Simulation summary

As measured, LaRhO3 (Pnma) has a band gap of 1.35 eV. With r2SCAN0, we obtain for LaRhO3 (Pnma) a theoretical electronic band gap of 3.22 eV.